monoclinic calcium chromate(V) (space group C2) by DFT-HSE06 -> calculated minimum direct energy gap 2.33 eV
Zn4MnSe5 (space group P3m1) by r2SCAN shifted to the HSE06 gap -> calculated blueshift of the absorption onset from the bandgap 0.41 eV, direct absorption edge (α = 10 μm⁻¹) 3.61 eV, α at 589 nm (direct transitions only) 0.00 per μm, photovoltaic efficiency limit of a 0.5 μm film from direct optical transitions 8.2 %
monoclinic CaHf2LuN4(10-1) surface (space group P2/m) by DFT-r2SCAN -> surface energy γ 1.3 J/m^2
hexagonal AlBaSi (space group P-6m2) by DFT-r2SCAN -> mass density 3.82 g cm⁻³, decomposition energy ΔEd (compound minus competing phases) -31 meV/atom, E_coh 3.90 eV atom⁻¹, electronic density of states at the Fermi level N(EF) 0.46 per eV per atom
tetragonal Ru4Sc3Ta (space group I4/mmm) by DFT-r2SCAN -> calculated bandgap 0.0 eV
hexagonal Al2Ge4Mn6Sc (space group P-6m2), FM spin arrangement by WC -> net magnetization 0.7 μB per atom
Sc4CoCu3 (space group P4/mmm) by SevenNet-l3i5 (machine-learned potential) (remark: without LO-TO splitting) -> highest-frequency Γ mode without LO–TO splitting 267 cm-1
monoclinic C18H15Br2NO2 (space group Pc) by r2SCAN+rVV10 -> effective mass of electrons 9.00 m_0